First-principles data

compound; space group; system; theory; result
trigonal Co1 Fe1 Ga1; #164; -; DFT (r2SCAN); "absolute ratio of negative- to positive-Grüneisen mode contributions to thermal expansion at 300 K, calculated with r²SCAN 0.00 %; mean linear thermal expansion coefficient at 300 K within the full quasi-harmonic approximation (r2SCAN) 13.6 ×10⁻⁶ K⁻¹; thermally induced film stress on silicon per unit temperature difference (from the r2SCAN expansion coefficient) 2.06 MPa/K"
tetragonal O7 Sn2 Sr3; #139; hole carriers; HSE06 + spin-orbit coupling; "Seebeck coefficient S at T = 600 K and doping concentration 1e+18 cm⁻³ 735 uV/K; Seebeck coefficient S at T = 600 K and doping concentration 1e+19 cm⁻³ 537 uV/K; Seebeck coefficient S at T = 600 K and doping concentration 1e+20 cm⁻³ 342 uV/K; Seebeck coefficient S at T = 600 K and doping concentration 1e+21 cm⁻³ 172 uV/K"
triclinic Cu2 O6 Se2 Tl1; #2; -; DFT (r2SCAN); N(E_F) with SOC 0.20 per eV per atom
tetragonal double perovskite Sr2CdWO6; -; -; DFT (r2SCAN); "convex hull distance ΔE_hull 17 meV per atom; atomization energy per atom 5.58 eV/atom; density 6.91 g/cm³; spin-orbit-corrected formation energy per atom -2.611 eV/atom"